Computed values

PdBeSi (F-43m, cubic), wavelength: 532, thickness: 10 / PBEsol / reflectance difference between polarizations at 532 nm 0 points